Computed values

We ran r2SCAN on NbMg3N3F (space group Pm-3m, No. 221) and found that its minimum plasma energy over polarizations is 4.66 eV, its median-to-maximum ratio of the plasma frequencies along the three principal axes is 1, its fraction of incident solar radiation absorbed by a flat surface is 45 %, its daylight transmittance at a film thickness of 10 nm is 93 %, its plasmonic FOM (−Re ε/Im ε) at 633 nm is 0.00 and its reflectance R at λ = 633 nm is 13 %.